Computed values

r²SCAN+U shifted to the HSE06 gap predicts that MnP3O9 (Cc) has a zero-frequency electronic refractive index of 1.66, an optical dielectric constant of 2.77, an index of refraction n for 589 nm light of 1.69, a long-wavelength refractive-index anisotropy of 0.107, a Δn at 589 nm of 0.132 and an Abbe's number of 27.
r²SCAN+rVV10 shifted to the HSE06 gap predicts that monoclinic C10H6Cd2O10 (C2/c) has a zero-frequency electronic refractive index of 1.80, an optical dielectric constant of 3.26, an index of refraction n for 589 nm light of 1.85, a long-wavelength refractive-index anisotropy of 0.184, a Δn at 589 nm of 0.222 and an Abbe's number of 23.
r²SCAN+rVV10 shifted to the HSE06 gap gives orthorhombic As2 Cs1 Se3 (Pnma) a zero-frequency electronic refractive index of 2.81, an optical dielectric constant of 7.88, an index of refraction n for 589 nm light of 3.33, a long-wavelength refractive-index anisotropy of 0.244, a Δn at 589 nm of 0.346 and a direct absorption onset at α = 1 μm⁻¹ of 2.26 eV.
r²SCAN shifted to the HSE06 gap predicts that orthorhombic Ag1 B1 Se2 (Pna21) has a zero-frequency electronic refractive index of 2.74, an optical dielectric constant of 7.52, an index of refraction n for 589 nm light of 2.95, a long-wavelength refractive-index anisotropy of 0.052, a Δn at 589 nm of 0.061 and a direct absorption onset at α = 1 μm⁻¹ of 2.97 eV.
r²SCAN+rVV10 shifted to the HSE06 gap gives Fr2PtPo2 (Immm) a zero-frequency electronic refractive index of 2.78, an optical dielectric constant of 7.70, an index of refraction n for 589 nm light of 3.66, a long-wavelength refractive-index anisotropy of 0.816, a Δn at 589 nm of 1.980 and a direct absorption onset at α = 1 μm⁻¹ of 1.85 eV.
r²SCAN shifted to the HSE06 gap predicts that CaY2IrO6 (P21/c) has a zero-frequency electronic refractive index of 2.19, an optical dielectric constant of 4.81, an index of refraction n for 589 nm light of 2.06, a long-wavelength refractive-index anisotropy of 0.214, a Δn at 589 nm of 0.248 and a direct absorption onset at α = 1 μm⁻¹ of 1.69 eV.
r²SCAN+rVV10 shifted to the HSE06 gap gives monoclinic In1 S6 Sr5 (C2/m) a zero-frequency electronic refractive index of 2.49, an optical dielectric constant of 6.22, an index of refraction n for 589 nm light of 2.43, a long-wavelength refractive-index anisotropy of 0.256, a Δn at 589 nm of 0.068 and a direct absorption onset at α = 1 μm⁻¹ of 0.82 eV.
r²SCAN+U+rVV10 shifted to the HSE06 gap gives triclinic Fe1 Mg1 Mn5 O12 (P1) a zero-frequency electronic refractive index of 2.31, an optical dielectric constant of 5.35, an index of refraction n for 589 nm light of 2.45, a long-wavelength refractive-index anisotropy of 0.397, a Δn at 589 nm of 0.464 and a direct absorption onset at α = 1 μm⁻¹ of 2.61 eV.
r²SCAN+rVV10 shifted to the HSE06 gap predicts that cubic Cl8 Pb3 Ra1 (Pm-3m) has a zero-frequency electronic refractive index of 1.98, an optical dielectric constant of 3.93, an index of refraction n for 589 nm light of 2.04, an Abbe's number of 25, a direct absorption onset at α = 1 μm⁻¹ of 4.84 eV and a calculated absorption onset relative to the band gap of 0.56 eV.
r²SCAN shifted to the HSE06 gap predicts that orthorhombic Mg1 O4 Zn3 (Pmn21) has a zero-frequency electronic refractive index of 1.84, an optical dielectric constant of 3.40, an index of refraction n for 589 nm light of 1.90, a long-wavelength refractive-index anisotropy of 0.010, a Δn at 589 nm of 0.011 and an Abbe's number of 19.
r²SCAN+rVV10 shifted to the HSE06 gap predicts that K2Cu2PaTe4 (C2/m) has a zero-frequency electronic refractive index of 2.72, an optical dielectric constant of 7.42, an index of refraction n for 589 nm light of 3.15, a long-wavelength refractive-index anisotropy of 0.277, a Δn at 589 nm of 0.641 and a direct absorption onset at α = 1 μm⁻¹ of 1.76 eV.
r²SCAN+rVV10 shifted to the HSE06 gap gives monoclinic K3 Pm2 Se6 Y1 (C2/m) a zero-frequency electronic refractive index of 2.28, an optical dielectric constant of 5.21, an index of refraction n for 589 nm light of 2.43, a long-wavelength refractive-index anisotropy of 0.130, a Δn at 589 nm of 0.181 and an Abbe's number of 10.
r²SCAN+U shifted to the HSE06 gap gives BiVO3F (P21/c) a zero-frequency electronic refractive index of 2.07, an optical dielectric constant of 4.28, an index of refraction n for 589 nm light of 2.13, a long-wavelength refractive-index anisotropy of 0.160, a Δn at 589 nm of 0.174 and an Abbe's number of 25.
r²SCAN+rVV10 shifted to the HSE06 gap predicts that FeTiTe3 (P21/m) has a zero-frequency electronic refractive index of 4.55, an optical dielectric constant of 20.7, an index of refraction n for 589 nm light of 2.98, a long-wavelength refractive-index anisotropy of 1.679, a Δn at 589 nm of 0.907 and a direct absorption onset at α = 1 μm⁻¹ of 0.68 eV.
r²SCAN shifted to the HSE06 gap predicts that monoclinic Li4 O6 Ru1 Si1 (C2) has a zero-frequency electronic refractive index of 2.06, an optical dielectric constant of 4.24, an index of refraction n for 589 nm light of 2.36, a long-wavelength refractive-index anisotropy of 0.185, a Δn at 589 nm of 0.274 and a direct absorption onset at α = 1 μm⁻¹ of 2.01 eV.
r²SCAN shifted to the HSE06 gap predicts that tetragonal F13 Li1 Sb4 (I-4) has a zero-frequency electronic refractive index of 1.68, an optical dielectric constant of 2.82, an index of refraction n for 589 nm light of 1.71, a long-wavelength refractive-index anisotropy of 0.028, a Δn at 589 nm of 0.031 and an Abbe's number of 38.
r²SCAN+rVV10 shifted to the HSE06 gap gives orthorhombic Np1 Pb2 S4 (Pbam) a zero-frequency electronic refractive index of 2.85, an optical dielectric constant of 8.15, an index of refraction n for 589 nm light of 3.17, a long-wavelength refractive-index anisotropy of 0.164, a Δn at 589 nm of 0.308 and a direct absorption onset at α = 1 μm⁻¹ of 1.78 eV.
r²SCAN shifted to the HSE06 gap gives triclinic Ba1 Be1 N3 Np1 (P-1) a zero-frequency electronic refractive index of 2.47, an optical dielectric constant of 6.10, an index of refraction n for 589 nm light of 2.71, a long-wavelength refractive-index anisotropy of 0.394, a Δn at 589 nm of 0.531 and a direct absorption onset at α = 1 μm⁻¹ of 2.33 eV.
r²SCAN shifted to the HSE06 gap with spin–orbit coupling gives trigonal I1 O8 Pa1 S2 (P-3m1) a zero-frequency electronic refractive index of 2.15, an optical dielectric constant of 4.62, a long-wavelength refractive-index anisotropy of 0.654, a Δn at 589 nm of 0.119, a direct absorption onset at α = 1 μm⁻¹ of 1.45 eV and a calculated absorption onset relative to the band gap of 0.05 eV.
r²SCAN shifted to the HSE06 gap gives Nd(OH)Se (P21/m) a zero-frequency electronic refractive index of 2.23, an optical dielectric constant of 4.96, an index of refraction n for 589 nm light of 2.34, a long-wavelength refractive-index anisotropy of 0.269, a Δn at 589 nm of 0.338 and an Abbe's number of 15.
r²SCAN+U shifted to the HSE06 gap gives tetragonal K2 O7 Ra1 U2 (I4/mmm) a zero-frequency electronic refractive index of 1.91, an optical dielectric constant of 3.65, an index of refraction n for 589 nm light of 1.95, a long-wavelength refractive-index anisotropy of 0.047, a Δn at 589 nm of 0.046 and an Abbe's number of 33.
r²SCAN+rVV10 shifted to the HSE06 gap predicts that orthorhombic antimony selenide has a zero-frequency electronic refractive index of 3.21, an optical dielectric constant of 10.3, an index of refraction n for 589 nm light of 3.80, a long-wavelength refractive-index anisotropy of 0.088, a Δn at 589 nm of 0.213 and a direct absorption onset at α = 1 μm⁻¹ of 1.29 eV. In experiments on it, the refractive index is 4.939 (at 800 nm, crystalline state, ellipsometry) and the electronic permittivity is 13.7 (along a, 300 K, infrared reflectance).
r²SCAN+rVV10 shifted to the HSE06 gap predicts that tetragonal Cd1 In4 Mn1 S8 (P-4) has a zero-frequency electronic refractive index of 2.33, an optical dielectric constant of 5.42, an index of refraction n for 589 nm light of 2.47, a long-wavelength refractive-index anisotropy of 0.015, a Δn at 589 nm of 0.020 and a direct absorption onset at α = 1 μm⁻¹ of 2.63 eV.
r²SCAN+rVV10 shifted to the HSE06 gap predicts that LiAu2Br5 (P1) has a zero-frequency electronic refractive index of 2.80, an optical dielectric constant of 7.83, a long-wavelength refractive-index anisotropy of 1.660, a Δn at 589 nm of 1.537 and a direct absorption onset at α = 1 μm⁻¹ of 1.23 eV.
r²SCAN+U shifted to the HSE06 gap predicts that rhombohedral Ba1 Co3 H2 O10 V2 (R-3m) has a zero-frequency electronic refractive index of 2.02, an optical dielectric constant of 4.09, an index of refraction n for 589 nm light of 2.09, a long-wavelength refractive-index anisotropy of 0.045, a Δn at 589 nm of 0.040 and an Abbe's number of 21.
r²SCAN shifted to the HSE06 gap predicts that monoclinic Br1 H3 Li4 O3 (P21/m) has a zero-frequency electronic refractive index of 1.53, an optical dielectric constant of 2.33, an index of refraction n for 589 nm light of 1.54, a long-wavelength refractive-index anisotropy of 0.012, a Δn at 589 nm of 0.012 and an Abbe's number of 50.
r²SCAN+U shifted to the HSE06 gap gives triclinic Co1 Mg4 O5 (P-1) a zero-frequency electronic refractive index of 1.77, an optical dielectric constant of 3.13, an index of refraction n for 589 nm light of 1.79, a long-wavelength refractive-index anisotropy of 0.003, a Δn at 589 nm of 0.004 and an Abbe's number of 52.
r²SCAN shifted to the HSE06 gap gives monoclinic Nd2 O6 Rh1 Sc1 (P21/c) a zero-frequency electronic refractive index of 2.18, an optical dielectric constant of 4.75, an index of refraction n for 589 nm light of 2.24, a long-wavelength refractive-index anisotropy of 0.042, a Δn at 589 nm of 0.047 and an Abbe's number of 30.
r²SCAN+rVV10 shifted to the HSE06 gap gives Cs2GeP2 (Ibam) a zero-frequency electronic refractive index of 2.41, an optical dielectric constant of 5.81, an index of refraction n for 589 nm light of 2.66, a long-wavelength refractive-index anisotropy of 0.302, a Δn at 589 nm of 0.416 and a direct absorption onset at α = 1 μm⁻¹ of 2.42 eV.
r²SCAN shifted to the HSE06 gap gives TmCuS2 (Pnma) a zero-frequency electronic refractive index of 2.57, an optical dielectric constant of 6.62, an index of refraction n for 589 nm light of 2.76, a long-wavelength refractive-index anisotropy of 0.118, a Δn at 589 nm of 0.173 and an Abbe's number of 9.7.
r²SCAN shifted to the HSE06 gap predicts that monoclinic Ca4 F3 Mg4 O17 P4 (C2) has a zero-frequency electronic refractive index of 1.61, an optical dielectric constant of 2.60, an index of refraction n for 589 nm light of 1.63, a long-wavelength refractive-index anisotropy of 0.022, a Δn at 589 nm of 0.031 and an Abbe's number of 46.
r²SCAN+rVV10 shifted to the HSE06 gap predicts that monoclinic C13H15NOS2 (P21) has a zero-frequency electronic refractive index of 1.80, an optical dielectric constant of 3.25, an index of refraction n for 589 nm light of 1.85, a long-wavelength refractive-index anisotropy of 0.112, a Δn at 589 nm of 0.122 and an Abbe's number of 21.